Simulation summary

compound	space group	system	functional	remark	result
SrNiCuGa intermetallic	#160	-	PBEsol+DMFT	-	Sommerfeld coefficient 5.572 mJ/(mol K²)
PtBi$_2$ crystal	-	-	DFT-r2SCAN	-	relative formation volume -11.4 %; formation energy (E$_{form}$) -80.1 kJ/mol; energy above the convex hull of competing phases -26.4 kJ/mol
iron cobalt boride (FeCoB$_2$)	#11	-	DFT-r2SCAN	-	formation energy relative to the convex hull 39 meV atom⁻¹; Fermi-level density of states 0.46 per eV per atom; Sommerfeld parameter γ from the bare DOS at E$_F$ 4.28 mJ/(mol K²); crystal density 7.24 g cm⁻³
Mg$_5$TaPt$_6$ intermetallic	#65	-	DFT-r2SCAN	-	formation energy relative to the convex hull 26 meV atom⁻¹; E$_{coh}$ 5.06 eV/atom; Fermi-level density of states 0.32 per eV per atom; Sommerfeld parameter γ from the bare DOS at E$_F$ 9.1 mJ/(mol K²); crystal density 12.82 g cm⁻³; formation energy per atom including spin-orbit coupling -0.819 eV/atom
a-Si$_{0.76}$H$_{0.24}$ (ρ = 2.329 g/cm³)	-	-	r2SCAN+rVV10	a learned potential made the glass	S$_{vib}$ at T = 300 K 2.06 k_B per atom; phonon zero-point energy 95.5 meV atom⁻¹
BaCuAl$_3$ intermetallic	#107	-	DFT-r2SCAN	-	formation energy relative to the convex hull 78 meV atom⁻¹; E$_{coh}$ 3.58 eV/atom; Fermi-level density of states 0.42 per eV per atom; Sommerfeld parameter γ from the bare DOS at E$_F$ 4.95 mJ/(mol K²); crystal density 4.26 g cm⁻³
RuNi$_5$ intermetallic	#38	biaxially strained by +2.4% in the (010) plane	PBEsol+DMFT	-	Sommerfeld coefficient 67.20 mJ/(mol K²)
ilmenite-type MnGeO3	R-3	-	r2SCAN+U	-	vibrational entropy S$_{vib}$ at T = 50 K 3.5 J/(mol K); vibrational entropy S$_{vib}$ at T = 100 K 17.5 J/(mol K); vibrational entropy S$_{vib}$ at T = 200 K 53.5 J/(mol K); vibrational entropy S$_{vib}$ at T = 298 K 86.5 J/(mol K); vibrational entropy S$_{vib}$ at T = 600 K 160.0 J/(mol K); vibrational entropy S$_{vib}$ at T = 1000 K 220.5 J/(mol K)